Formula & Symmetry & Case & Functional & First bright exciton energy E$_X$ [eV] \\
\hline
CsKPtH2 & R3m & on the lattice of CsRbPtH2 & HSE06+BSE & 1.756 \\
C4Cl3CoO4Pb & R3 & - & HSE06+BSE & 2.444 \\